{"formula": "Ti3Sn", "sg": "Pmmn", "case": "on the lattice of Ti3Al", "xc": "r2SCAN+D3(BJ)+SOC", "density of states within about 0.2 eV of the Fermi level [states/eV per atom]": 0.929}
{"formula": "orthorhombic ordered Mg1.5Zn0.5Au", "sg": "Cmmm, No. 65", "case": "-1% uniaxial strain along [010]", "xc": "TM", "remark": "doubtful: the k-mesh, or the interpolation on it, may be too coarse", "density of states within about 0.2 eV of the Fermi level [states/eV per atom]": 0.261}
{"formula": "tetragonal BLaRu2Si2", "sg": "P4/mmm, No. 123", "case": "on the lattice of LaRu2Al2B", "xc": "r²SCAN", "density of states within about 0.2 eV of the Fermi level [states/eV per atom]": 0.425, "Drude plasma energy (mean over directions) [eV]": 3.884, "Drude plasma energy (in the basal plane) [eV]": 3.478, "Drude plasma energy (along c) [eV]": 4.590, "resistivity times mean free path, ρλ (mean over directions) [10⁻¹⁶ Ω m²]": 17.42, "resistivity times mean free path, ρλ (in the basal plane) [10⁻¹⁶ Ω m²]": 20.87}
{"formula": "tetragonal CuPt2Zn", "sg": "I4/mmm, No. 139", "case": "(100) facet, 4.0 Å film", "xc": "r²SCAN", "density of states within about 0.2 eV of the Fermi level [states/eV per atom]": 0.596}
{"formula": "orthorhombic Cu4GaLu", "sg": "Cmmm, No. 65", "xc": "vdW-DF2", "density of states within about 0.2 eV of the Fermi level [states/eV per atom]": 0.435}
{"formula": "rhombohedral GePt3Si4", "sg": "R3, No. 146", "xc": "BLYP", "density of states within about 0.2 eV of the Fermi level [states/eV per atom]": 0.285}
{"formula": "Rh5Pt", "sg": "P-62m", "xc": "r²SCAN", "density of states within about 0.2 eV of the Fermi level [states/eV per atom]": 1.762, "shear modulus (Hill average) [GPa]": 97.78, "Young's modulus (Hill average) [GPa]": 262.6, "elastic constant C11 [GPa]": 450.9, "elastic constant C12 [GPa]": 173.9, "elastic constant C13 [GPa]": 210.4}
{"formula": "LaPtGa2Al", "sg": "Imm2", "xc": "HISS+SOC", "density of states within about 0.2 eV of the Fermi level [states/eV per atom]": 0.361}
{"formula": "orthorhombic ordered Ta0.5Nb0.5Mo4", "sg": "Cmmm, No. 65", "case": "+2% biaxial strain in the (001) plane", "xc": "GGA-PBEsol", "remark": "doubtful", "density of states within about 0.2 eV of the Fermi level [states/eV per atom]": 0.502, "energy relative to the unstrained cell [meV/atom]": 14.23}
{"formula": "tetragonal CoTa2W2", "sg": "I4/mmm, No. 139", "xc": "GGA-PBEsol", "remark": "not the ground state", "density of states within about 0.2 eV of the Fermi level [states/eV per atom]": 0.923, "spin polarisation near the Fermi level [%]": 23.35, "shear modulus (Hill average) [GPa]": 87.21, "Young's modulus (Hill average) [GPa]": 234.2, "elastic constant C11 [GPa]": 378.6, "elastic constant C12 [GPa]": 227.8}
{"formula": "CNb2", "case": "(010)-cut slab, about 8 Å thick, with Ti for the outermost Nb", "xc": "rev-vdW-DF2", "density of states within about 0.2 eV of the Fermi level [states/eV per atom]": 0.750}
{"formula": "tetragonal AlFe5Ga2", "sg": "I4/mmm, No. 139", "case": "no spin", "xc": "rMS-RPBEl", "density of states within about 0.2 eV of the Fermi level [states/eV per atom]": 1.372, "energy relative to the ferromagnetic start [meV per Fe atom]": 320.0}
{"formula": "rhombohedral AuMg4PtRh2", "sg": "R-3m, No. 166", "xc": "PBEsol+SOC", "density of states within about 0.2 eV of the Fermi level [states/eV per atom]": 0.177}
{"formula": "rhombohedral C2MoTaV", "sg": "R3m, No. 160", "case": "(11-20) facet, 9.1 Å film", "xc": "optB88-vdW", "density of states within about 0.2 eV of the Fermi level [states/eV per atom]": 0.683}
{"formula": "tetragonal SnTi2V", "sg": "P4/mmm, No. 123", "xc": "GGA-PBEsol", "density of states within about 0.2 eV of the Fermi level [states/eV per atom]": 0.814, "mean Fermi velocity [10⁵ m/s]": 2.972, "shear modulus (Hill average) [GPa]": 60.71, "Young's modulus (Hill average) [GPa]": 158.3, "elastic constant C11 [GPa]": 193.8, "elastic constant C12 [GPa]": 112.4}
{"formula": "trigonal CMn6N2", "sg": "P-31m, No. 162", "case": "at 5 GPa", "xc": "GGA-PBEsol", "density of states within about 0.2 eV of the Fermi level [states/eV per atom]": 0.851, "spin polarisation near the Fermi level [%]": 12.43, "largest spin moment on one atom [μB]": 1.753, "magnetocrystalline anisotropy (positive for an easy axis) [meV/atom]": 0.051, "magnetocrystalline anisotropy per volume (positive for an easy axis) [MJ/m³]": 0.885, "orbital moment of the most magnetic element [μB]": 0.010}
{"formula": "orthorhombic Cs2Li2O4Rh", "sg": "Immm, No. 71", "case": "+3% biaxial strain in the (001) plane, other dimensions held", "xc": "GGA-PBEsol", "density of states within about 0.2 eV of the Fermi level [states/eV per atom]": 0.376, "spin polarisation near the Fermi level [%]": -90.22, "largest spin moment on one atom [μB]": 0.539, "energy relative to the unstrained cell [meV/atom]": 11.37, "mean in-plane stress, positive in tension [GPa]": 4.015}
{"formula": "cubic IrRe3", "sg": "Pm-3m, No. 221", "xc": "BEEF-vdW", "density of states within about 0.2 eV of the Fermi level [states/eV per atom]": 0.775, "mean Fermi velocity [10⁵ m/s]": 5.287, "shear modulus (Hill average) [GPa]": 204.7, "Young's modulus (Hill average) [GPa]": 517.2, "elastic constant C11 [GPa]": 543.0, "elastic constant C12 [GPa]": 274.6}
{"formula": "rhombohedral Ca2Pt3Rh", "sg": "R-3m, No. 166", "case": "+2.25% shear strain between [1-100] and [0001]", "xc": "r2SCAN+rVV10", "density of states within about 0.2 eV of the Fermi level [states/eV per atom]": 0.384}
{"formula": "tetragonal Ba2F2NiO2", "sg": "I4/mmm, No. 139", "xc": "AM05+U", "remark": "doubtful: the run may have ended in a false, metastable or unconverged electronic or spin state", "density of states within about 0.2 eV of the Fermi level [states/eV per atom]": 0.457, "spin polarisation near the Fermi level [%]": -61.14, "largest spin moment on one atom [μB]": 0.822}
{"formula": "monoclinic S2Se6Sn3Ta", "sg": "P2/m, No. 10", "case": "free-standing 2D crystal, 2 layers", "xc": "TM", "density of states within about 0.2 eV of the Fermi level [states/eV per atom]": 0.157}
{"formula": "tetragonal Ag8Sc", "sg": "I4/mmm, No. 139", "case": "(100) facet, 8.6 Å film", "xc": "HSEsol", "remark": "doubtful", "density of states within about 0.2 eV of the Fermi level [states/eV per atom]": 0.401}
{"formula": "BaSc2As2", "sg": "I4/mmm", "case": "(101) surface, 4.2 Å film", "xc": "vdW-DF-cx", "density of states within about 0.2 eV of the Fermi level [states/eV per atom]": 1.666}
{"formula": "hexagonal NW", "sg": "P63/mmc, No. 194", "xc": "LDA", "density of states within about 0.2 eV of the Fermi level [states/eV per atom]": 0.516}